Simulation summary

In2GaAl2N5 in Cm, No. 8; DFT (PBEsol) (remark: doubtful); hole mass (harmonic mean over directions) 0.394 m_e
Ti3FeCo2 in P-3m1, No. 164; r2SCAN + SOC; magnetic anisotropy energy 0.0025 meV per magnetic atom; magnetic anisotropy field 0.14 T; magnetic hardness parameter 0.52; bound on the energy product 14 kJ/m³; spin magnetisation 0.27 T
Sc2BiSbO6 in R3, No. 146; DFT (PBEsol); elastic constant C33 92.84 GPa; elastic constant C44 31.61 GPa; Poisson's ratio (Hill average) 0.268; longitudinal speed of sound in a polycrystal 4.308 km/s; transverse speed of sound in a polycrystal 2.425 km/s; elastic Debye temperature 335.7 K
Pd on α-Ga2O3(11-20); r2SCAN meta-GGA; interface energy 1.93 J/m²
Na2LiLaCl6 in R3, No. 146; r2SCAN+rVV10; energy above hull 74 meV/atom; cohesive energy 3.96 eV/atom; density 2.66 g/cm³
C6H4B2Cl6N2Se in C2/c, No. 15; r2SCAN+rVV10; energy above hull 192 meV/atom; cohesive energy 4.65 eV/atom; density 2.10 g/cm³
BaAgSi in Immm, No. 71; r2SCAN meta-GGA; formation energy -0.4 eV/atom
LiNpI6 in P-31m, No. 162; r2SCAN+rVV10; energy above hull 91 meV/atom; cohesive energy 2.87 eV/atom; density 5.29 g/cm³; formation energy with spin-orbit coupling -0.974 eV/atom
ZrNiSi in Pnma, No. 62; vdW-DF-cx (remark: doubtful: it includes the strain energy of another functional's geometry); formation energy -1.0 eV/atom
Rb3NbSe4 in I-43m, No. 217; r2SCAN meta-GGA; lowest optical phonon at the zone centre (negative if imaginary) 37.66 cm⁻¹
Ag3CrO6 in Cmc21, No. 36; r2SCAN meta-GGA; nearest neighbours (Cr–O) 1.64 Å; nearest neighbours (Ag–O) 2.01 Å
Ag2ZnSiS4 in I-42m, No. 121; r2SCAN meta-GGA; static dielectric constant 9